r²SCAN run on LaFe₂Ge₂ [#139] finished: density = 7.18 g/cm³, energy above competing phases = 43 meV/atom, cohesive energy = 4.64 eV/atom, states at Fermi level = 0.55 per eV per atom
r²SCAN run on Y2FeAl4Ge2 [I4/mmm] finished: density = 4.84 g/cm³, energy above competing phases = -19 meV/atom, cohesive energy = 4.48 eV/atom, states at Fermi level = 0.36 per eV per atom
r²SCAN run on rock-salt InP [Fm-3m], -0.5% biaxial strain in the (001) plane finished: density = 5.873 g/cm³, mean distance to the nearest neighbour = 2.734 Å, shortest distance from P to its first shell of neighbours = 2.734 Å, longest distance from P to its first shell of neighbours = 2.757 Å, strain normal to the (001) plane = 0.309 %; vs experimental value: unstrained InP (cubic -43m, F-43m): density 4787 kg/m³
r²SCAN run on KY₂AgO₄ [#164] finished: density = 4.97 g/cm³, energy above competing phases = 4 meV/atom, cohesive energy = 5.66 eV/atom
r2SCAN+rVV10 run on TiNb₄S₈ [#194] finished: density = 4.79 g/cm³, energy above competing phases = -23 meV/atom, cohesive energy = 5.81 eV/atom, states at Fermi level = 0.20 per eV per atom
r²SCAN run on MgAl₂GeAs₄ [#82] finished: density = 3.94 g/cm³, energy above competing phases = 32 meV/atom, cohesive energy = 3.50 eV/atom
r2SCAN+rVV10 run on Ag3VTe4 [P-43m] finished: density = 5.83 g/cm³, energy above competing phases = 105 meV/atom, cohesive energy = 3.20 eV/atom
r2SCAN+rVV10 run on non-crystalline arsenic-tellurium-selenium (5 at.% As, 28 at.% Te and 67 at.% Se) (remark: a learned potential made the glass) finished: density = 4.80 g/cm³
rev-vdW-DF2 run on GaSb₇(PO₄)₈ [#8] finished: density = 4.22 g/cm³, energy above competing phases = 24 meV/atom
r²SCAN run on Ti5N4 [I4/m] finished: density = 5.19 g/cm³, energy above competing phases = 13 meV/atom, cohesive energy = 6.54 eV/atom, states at Fermi level = 0.47 per eV per atom
HSE06 run on CsRbMgSe2 [I-4m2] finished: density = 3.467 g/cm³, mean distance to the nearest neighbour = 3.224 Å, lattice constant a = 4.993 Å, lattice constant c = 15.39 Å, mean distance from the Rb site to its 4 nearest neighbours = 2.990 Å
r²SCAN run on LiRuNiGa [#216] finished: density = 8.126 g/cm³, mean distance to the nearest neighbour = 2.503 Å, lattice constant a = 5.782 Å, mean distance from Ru to its 8 nearest neighbours = 2.503 Å
r2SCAN+rVV10 run on CsNO₃ [#62] finished: density = 3.65 g/cm³, cohesive energy = 3.95 eV/atom; vs experimental value: CsNO3 (P31): density 3685 kg/m³ (298 K)
r²SCAN run on PtZnGe [#62] finished: density = 11.62 g/cm³, cohesive energy = 4.02 eV/atom, states at Fermi level = 0.232 per eV per atom
r2SCAN+rVV10 run on As₂Se₃ [#12] finished: density = 5.31 g/cm³, energy above competing phases = 14 meV/atom, cohesive energy = 2.97 eV/atom; vs experimental value: As2Se3 (amorphous): density 4.62 g/cm³ (290 K); As2Se3 (phase not stated): cohesive energy 2.93 eV per atom (heats of formation)
r²SCAN run on BaSrC₄ [#65] finished: density = 3.49 g/cm³, energy above competing phases = 71 meV/atom